Simulation summary

## InO (space group I4/mmm)
mBEEF results
volume of the unit cell (Z = 4): 147.0 Å³

## Ba3MgSb2O9 (space group P6_3/mmc)
r2SCAN meta-GGA results
cell volume (30 atoms): 429.9 Å³

## In8SeS7 (space group R3m)
HSE06+D3 results
volume of the unit cell (hexagonal axes): 1319 Å³
number of formula units Z: 3

## alpha-Bi2O3 (space group P2_1/c)
DFT-LDA results
volume of the conventional unit cell: 313.6 Å³
number of formula units Z: 4
volume per atom: 15.68 Å³

## Sr2Fe4GeP3 (space group Amm2)
r2SCAN meta-GGA results
conventional cell volume (20 atoms): 363.0 Å³
volume per atom: 18.15 Å³

## Sr2SbH (space group P4/mmm)
DFT (PBE) results
unit-cell volume: 123.0 Å³
number of atoms in the cell: 4
volume per atom: 30.76 Å³

## AlBN2 (space group R3m)
DFT-LDA results
volume of the unit cell (hexagonal axes, Z = 3): 96.37 Å³

## CuHf2N3 (space group R-3m)
HSE06 hybrid DFT results
cell volume V (hexagonal axes): 232.9 Å³
number of atoms in the cell: 18
volume per atom: 12.94 Å³

## Zn5Ag (space group P4/mmm)
PET-OMat-S (machine-learned potential) results
volume of the unit cell: 93.18 Å³
number of formula units Z: 1

## CoCu (space group P6_3/mmc)
MACE-MPA-0 (machine-learned potential) results
unit-cell volume (4 atoms): 45.91 Å³

## BaCu3O4 (space group Pm-3n)
DFT (PBEsol) results
unit-cell volume: 196.7 Å³
number of atoms in the cell: 16

## PdPtCuGa (space group P4/nmm)
r2SCAN meta-GGA results
unit cell volume (Z = 2): 110.4 Å³
volume per atom: 13.80 Å³

## La3Mg4Ir4 (space group Immm)
r2SCAN meta-GGA results
unit cell volume (22 atoms): 471.9 Å³
volume per atom: 21.45 Å³

## ordered MoSSe0.5Te0.5 (space group Cm)
rev-vdW-DF2 results
unit cell volume (24 atoms): 495.5 Å³

## SnHgSe2 (space group R3m)
rVV10 results
cell volume (hexagonal axes, 12 atoms): 380.6 Å³

## khatyrkite (CuAl2)
r²SCANh results
volume of the unit cell: 172.3 Å³
number of formula units Z: 4

## Ni2InAuSn2 (space group P-4m2)
DFT (PBEsol) results
cell volume: 110.9 Å³
number of formula units Z: 1
volume per atom: 18.49 Å³

## Ir3Si (space group Cmcm)
r2SCAN meta-GGA results
cell volume: 224.3 Å³
number of atoms in the cell: 16
volume per atom: 14.02 Å³

## Pt5Se4 (space group P21/c)
GFN1-xTB (tight binding) results
conventional cell volume (Z = 2): 352.7 Å³

## Hf2TiSnO8 (space group Immm)
DFT (PBEsol) results
volume of the unit cell (Z = 2): 283.8 Å³

## TiAl (space group P4/nmm)
DFT (PBEsol) results
cell volume (Z = 2): 64.56 Å³

## BaSn (space group Cmcm)
r2SCAN meta-GGA results
volume of the conventional unit cell: 319.6 Å³
number of formula units Z: 4
volume per atom: 39.95 Å³

## Hf4InGa (space group C2/m)
HSE06 hybrid DFT results
cell volume: 252.2 Å³
number of formula units Z: 2

## SrZnO2 (space group Pna2_1)
DFT (PBEsol) results
volume of the unit cell (Z = 4): 247.7 Å³
volume per atom: 15.48 Å³